First-principles data

Formula & Space group & Functional & Result \\
\hline
CuFeAlSe4 & P4122 & r²SCAN & E$_{hull}$ 56 meV per atom; cohesive energy of the solid 3.71 eV per atom; total density of states (TDOS) at E$_{F}$ 0.16 per eV per atom; Sommerfeld constant without mass enhancement 2.66 mJ/(mol K²); crystallographic density D$_{x}$ 5.57 g/cm^3 \\
orthorhombic Pd$_{6}$Mg$_{5}$As & Cmmm & r²SCAN & E$_{hull}$ 36 meV per atom; cohesive energy of the solid 3.65 eV per atom; total density of states (TDOS) at E$_{F}$ 0.36 per eV per atom; Sommerfeld constant without mass enhancement 10.2 mJ/(mol K²); crystallographic density D$_{x}$ 7.39 g/cm^3 \\
cubic Y$_{3}$LaSe$_{4}$ & Pm$\bar{3}$m & GGA-PBEsol & α$_{V}$/3 (300 K) 12.79 10⁻⁶/K; mode-averaged Grüneisen parameter at T = 300 K 1.937; constant-pressure heat capacity (Cp) at 300 K 199.28 J/(mol K); entropy at 298.15 K 308.72 J/(mol K) \\
orthorhombic Ga$_{3}$ZnAg & Cmcm & r²SCAN & E$_{hull}$ 96 meV per atom; cohesive energy of the solid 2.50 eV per atom; total density of states (TDOS) at E$_{F}$ 0.25 per eV per atom; Sommerfeld constant without mass enhancement 2.90 mJ/(mol K²); crystallographic density D$_{x}$ 7.18 g/cm^3 \\
Y2ZrN3 & I4/mmm & r2SCAN, harmonic & r2SCAN ratio of the top to the bottom of the first phonon gap (1 if gapless) 1.06; E$_{ZPE}$ (r2SCAN) 57.9 meV per atom; vibrational contribution to the entropy at 298 K using the r²SCAN functional 121.2 J/(mol K) \\
bulk Au$_{5}$Zn$_{8}$ & - & r²SCAN & relative volume change upon formation from the pure elements -0.955 %; formation energy -230 kJ/mol; energy above competing phases 22 kJ/mol \\
trigonal Cs$_{2}$TiF$_{6}$ (cesium hexafluorotitanate(IV)) & P$\bar{3}$m1 & r²SCAN & C$_{v}$(50 K) 74.7 J/(mol K); C$_{v}$(100 K) 122.4 J/(mol K); C$_{v}$(200 K) 171.9 J/(mol K); C$_{v}$(298 K) 194.4 J/(mol K); C$_{v}$(600 K) 216.0 J/(mol K); C$_{v}$(1000 K) 221.4 J/(mol K) \\
MnIrTe4 & P2/m & r2SCAN+rVV10 & E$_{hull}$ 40 meV per atom; cohesive energy of the solid 3.85 eV per atom; total density of states (TDOS) at E$_{F}$ 0.36 per eV per atom; Sommerfeld constant without mass enhancement 5.10 mJ/(mol K²); crystallographic density D$_{x}$ 8.26 g/cm^3; formation energy with SOC -0.334 eV per atom \\